Calculated properties

compound	space group	functional	remark	result
tetragonal CsRbH2I4	I422	PET-OMat-S (machine-learned potential)	-	volume of the unit cell 687.1 Å³; number of atoms in the cell 16
trigonal In3NAs2	P3m1	DFT (r2SCAN)	-	cell volume V 286.7 Å³; number of atoms in the cell 12
rhombohedral cobalt chromium fluoride CoCrF6	R-3	PET-OMat-S (machine-learned potential)	not the ground state	conventional cell volume (hexagonal axes, 24 atoms) 303.1 Å³
cubic AlRe3 intermetallic	Fm-3m	MS2	-	volume of the unit cell (16 atoms) 228.0 Å³; volume per atom 14.25 Å³
hexagonal aluminum zirconium nitride AlZr3N2	P6_3/mmc	r2SCAN+rVV10	-	unit cell volume (Z = 2) 178.1 Å³
tetragonal cesium rubidium lithium sulfide CsRbLi2S2	P4mm	PET-MAD-S 1.6 (machine-learned potential)	-	unit-cell volume (6 atoms) 149.1 Å³
rhombohedral Mn2PBr	R3m	DFT (PBEsol)	not the ground state	volume of the conventional unit cell (hexagonal axes, 12 atoms) 286.2 Å³; volume per atom 23.85 Å³
cubic UCu5 intermetallic	F-43m	DFT (r2SCAN)	-	cell volume V (Z = 4) 336.4 Å³; volume per atom 14.02 Å³
K5H3F2	C2/m	SevenNet-l3i5 (machine-learned potential)	-	volume of the conventional unit cell (20 atoms) 427.6 Å³
tetragonal SrTiPt2Sn intermetallic	I-4m2	hybrid DFT (HSE06)	-	unit cell volume (10 atoms) 214.5 Å³
monoclinic DyBr2Cl	C2/m	r2SCAN+rVV10	-	conventional cell volume (Z = 4) 532.2 Å³; volume per atom 33.26 Å³
monoclinic Cu2CdSnTeSe3	Cm	r2SCAN+rVV10	-	unit cell volume (Z = 2) 408.0 Å³; volume per atom 25.50 Å³
4H-Ag	P63/mmc	DFT (PBEsol)	-	volume of the conventional unit cell (4 atoms) 66.63 Å³; volume per atom 16.66 Å³
monoclinic potassium manganese vanadium bromide K2MnVBr6	P2_1/c	r2SCAN+U	-	unit cell volume 576.0 Å³; number of formula units Z 2
rhombohedral ordered Cd0.5Mg0.5Te	R3m	DFT (PBEsol)	-	volume of the conventional unit cell (hexagonal axes) 405.5 Å³; number of atoms in the cell 12
orthorhombic barium manganese nickel arsenide BaMnNiAs2	F222	SevenNet-l3i5 (machine-learned potential)	-	unit cell volume 421.3 Å³; number of atoms in the cell 20
pyrite-type MnTe2	Pa-3	rVV10	-	unit cell volume (12 atoms) 307.3 Å³
alpha-NaOH	Cmcm	PBE+D3	-	unit cell volume 125.0 Å³; number of formula units Z 4
YbFeO4	I41/amd	r2SCAN+U	-	unit-cell volume (Z = 4) 305.5 Å³
Cs2KHSe2O8	C2/m	DFT (PBEsol)	-	conventional cell volume (Z = 2) 509.1 Å³
rhombohedral silver tantalum tungsten oxide AgTaWO6	R3	r2SCAN+rVV10	-	unit-cell volume (hexagonal axes, Z = 3) 343.7 Å³
trigonal Pb2SSe	P3m1	DFT (PBEsol)	-	unit cell volume 132.4 Å³; number of formula units Z 1
tetragonal TiCoPtAl intermetallic	I-4m2	DFT (r2SCAN)	-	unit cell volume 108.5 Å³; number of atoms in the cell 8; volume per atom 13.56 Å³
Nb2W3Al	R-3m	DFT (PBEsol)	-	cell volume V (hexagonal axes) 299.4 Å³; number of formula units Z 3; volume per atom 16.63 Å³